DFT results

rhombohedral Ba2NBr in R-3m, rhombohedral; r²SCAN; net moment: 0.00 μB per formula unit
rhombohedral La2InFeO6 in R-3, rhombohedral; MS-PBEl (remark: not the ground state); net moment: 3.0 μB per formula unit
MgCoGa2 in Cmcm; r²SCAN; net moment: 0.00 μB per formula unit
Cr2PdTe6 in P-31m; OFR2 (remark: other calculations of this phase find no net moment); net moment: 5.20 μB per formula unit
tetragonal TiCo2Al in P4/mmm, tetragonal; revPBE (remark: another spin order may be lower); net moment: 1.10 μB per formula unit
tetragonal MnCoS in P4/nmm, tetragonal; BLYP (remark: another spin order may be lower); net moment: 3.92 μB per formula unit
orthorhombic CaYAlO4 in Aem2, orthorhombic; r²SCAN; net moment: 0.00 μB per formula unit
tetragonal LuSF in P4/nmm, tetragonal; r²SCAN; net moment: 0.00 μB per formula unit
hexagonal Ti5P3 in P6_3/mcm, hexagonal; GGA-PBEsol; net moment: 0.00 μB per formula unit
monoclinic NaRh2O3(OH) in P2_1/m, monoclinic; r²SCAN; net moment: 0.00 μB per formula unit
rhombohedral YAl(BO3)2 in R-3, rhombohedral; HSE; net moment: 0.00 μB per formula unit
orthorhombic Ti6CdPb in Amm2, orthorhombic; r²SCAN; net moment: 0.00 μB per formula unit